r²SCAN gives tetragonal SrSiAs2 (I-42d) a bulk modulus of 50 GPa.
r²SCAN predicts that tetragonal TiMn2Rh3 (P4/mmm) has a bulk modulus of 185 GPa.
MACE-MPA-0+D3(BJ) (machine-learned potential) gives monoclinic SrGa4Se7 (C2/c) a bulk modulus of 30 GPa.
r²SCAN predicts that cubic TiFe4Ga (F-43m) has a bulk modulus of 149 GPa.
r2SCAN+U gives SrInMoF6 (P-31c) a bulk modulus of 25 GPa.
r²SCAN gives Zr4Ru5Al (P4/mmm) a bulk modulus of 195 GPa.
r²SCAN predicts that rhombohedral Rb2BaMo2O8 (R-3m) has a bulk modulus of 38 GPa.
r²SCAN gives tetragonal BaSi2As2 (P42mc) a bulk modulus of 57 GPa.
SevenNet-l3i5 (machine-learned potential) gives Ca4RhAl3 (Pmm2) a bulk modulus of 38 GPa.
r²SCAN predicts that tetragonal CoRu3Ga4 (P4/mmm) has a bulk modulus of 207 GPa.
r²SCAN gives trigonal SrFePtO6 (P312) a bulk modulus of 110 GPa.
r2SCAN+U gives orthorhombic V4O9 (Pnma) a bulk modulus of 116 GPa.
r²SCAN gives Hf4GaC2Se (P-6m2) a bulk modulus of 157 GPa.
SevenNet-0 (machine-learned potential) predicts that monoclinic Al3PAsSb (Cm) has a bulk modulus of 65 GPa.
r²SCAN gives tetragonal Zr12AgIn3 (P4/mmm) a bulk modulus of 100 GPa.
r²SCAN predicts that Zr3NiIr2ZnIn2 (Amm2) has a bulk modulus of 151 GPa.